[r²SCAN with HSE06 band edges] Ga4AsP3 [P-43m], As vacancy, in the growth that favours it most (remark: further charges may be stable): formation energy at the VBM for charge state +3 = 1.98 eV, formation energy at the VBM for charge state +2 = 2.09 eV, formation energy at the VBM for charge state +1 = 2.12 eV, formation energy at the VBM for charge state 0 = 3.10 eV, formation energy at the VBM for charge state -1 = 3.85 eV, formation energy at the VBM for charge state -2 = 5.76 eV
[r²SCAN with HSE06 band edges] wurtzite GaN [P63mc], Y on Ga's site, in the growth that favours it most: formation energy at the VBM for charge state 0 = 1.69 eV
[r²SCAN with HSE06 band edges] Be₂GeSiP₄ [I4̄, No. 82], Al_{Be}, 2c site at fractional coordinates (0, 0.5, 0.25), growth optimized for forming this defect: formation energy at the VBM for charge state +1 = -0.66 eV, formation energy at the VBM for charge state 0 = 0.87 eV
[r²SCAN with HSE06 band edges] BaAl2O(BO3)2 [R32], interstitial O, in the growth that favours it most: formation energy at the VBM for charge state +2 = 1.95 eV, formation energy at the VBM for charge state +1 = 1.41 eV, formation energy at the VBM for charge state 0 = 2.29 eV, formation energy at the VBM for charge state -1 = 5.35 eV, formation energy at the VBM for charge state -2 = 8.92 eV
[r²SCAN with HSE06 band edges] corundum-type indium sesquioxide, Hᵢ, under the most favorable growth conditions for the defect: formation energy at the VBM for charge state +1 = -1.82 eV, formation energy at the VBM for charge state 0 = 0.90 eV
[r²SCAN with HSE06 band edges] Ti₂Rh₂SbAs [Pm, No. 6], N_{As}, 1a site, fractional coordinates 0.25, 0, 0.24, growth limit where the defect forms most readily: formation energy at the VBM for charge state -4 = 9.02 eV
[r²SCAN with HSE06 band edges] lanthanum(III) selenite [Pnma, No. 62], Liᵢ, under the most favorable growth conditions for the defect (remark: further charges may be stable): formation energy at the VBM for charge state +1 = -2.13 eV
[r²SCAN with HSE06 band edges] Ba₂WO₃F₄ [Cc, No. 9], F_{O}, 4a site, fractional coordinates 0.06, 0.41, 0.18, growth limit where the defect forms most readily: formation energy at the VBM for charge state +1 = -3.62 eV, formation energy at the VBM for charge state -1 = 5.25 eV
[r²SCAN+rVV10 with HSE06 band edges] lanthanum copper tin selenide La₃CuSnSe₇ [P6₃, No. 173], V_{Se}, 6c site at fractional coordinates (0.09, 0.57, 0.75), growth optimized for forming this defect: formation energy at the VBM for charge state +2 = 0.04 eV
[r²SCAN with HSE06 band edges] MgZnS2 [P-4m2], Zn on Mg's site, in the growth that favours it most: formation energy at the VBM for charge state +2 = 0.43 eV, formation energy at the VBM for charge state 0 = -0.05 eV
[r²SCAN+rVV10 with HSE06 band edges] bismuth indium sulfide Bi₄In₂S₉ [P3̄c1, No. 165], Sn_{In}, under the most favorable growth conditions for the defect: formation energy at the VBM for charge state +1 = -0.54 eV, formation energy at the VBM for charge state -1 = 1.15 eV
[r²SCAN with HSE06 band edges] zircon-type yttrium orthoarsenate [I4₁/amd, No. 141], F_{O}, under the most favorable growth conditions for the defect (remark: further charges may be stable): formation energy at the VBM for charge state +1 = -1.78 eV, formation energy at the VBM for charge state 0 = 1.90 eV, formation energy at the VBM for charge state -1 = 5.39 eV